Compound & Symmetry & Functional & Result \\
\hline
NaVTeO5 & P2_1/c & r²SCAN & elastic constant C46 4.3 GPa \\
Zn2RhO4 & P4122 & r²SCAN & elastic constant C11 263 GPa; elastic constant C12 122 GPa; elastic constant C13 147 GPa; elastic constant C33 239 GPa; elastic constant C44 68.2 GPa; elastic constant C66 46.3 GPa \\